First-principles data

Gd2FeN3 (Immm); r²SCAN; cell volume V: 156.6 Å³; number of formula units Z: 2
LaAu3C3 (P-1); r²SCAN; unit cell volume (56 atoms): 940.8 Å³